## BaSi2O4S (space group F-43m, #216)
DFT-HSE06 results
total magnetic moment per formula unit: 0.00 μB

## KNaCrN2 (space group P-1, #2)
DFT-r2SCAN results
total magnetic moment per formula unit: 0.00 μB

## CrPd6Sn (space group P4/mmm, #123)
DFT-r2SCAN results
total magnetic moment per formula unit: 0.00 μB

## AcMnO3 (space group Pm-3m, #221)
DFT-r2SCAN results
total magnetic moment per formula unit: 4.0 μB

## CdMnSe2 (space group Pna21)
r²SCAN+rVV10 results
total magnetic moment per formula unit: 0.00 μB

## La5CoBi2 (space group Pbam, #55)
r²SCAN+rVV10 results
total magnetic moment per formula unit: 0.00 μB

## SrScHf2N4 (space group R-3m, #166)
DFT-PBEsol results
total magnetic moment per formula unit: 0.00 μB

## YMnFeGe2 (space group I-4m2, #119)
DFT-r2SCAN results
remark: other calculations of this phase find no net moment
total magnetic moment per formula unit: 5.97 μB